At the r2SCAN level, BaSrCu2Si4 [Amm2] (SL with (m, n) = (1, 1)) shows an average distance between Sr and its 15 nearest neighbours of 3.306 Å.